At the r2SCAN+rVV10 level, tetragonal KTcP in P4/nmm, tetragonal shows a states at the Fermi level of 0.67 per eV per atom.